DFT results

DFT-LDA predicts that PbBi2SnO6 in #146 has a cell volume V (hexagonal axes, 30 atoms) of 459.3 Å³ and a volume per atom of 15.31 Å³.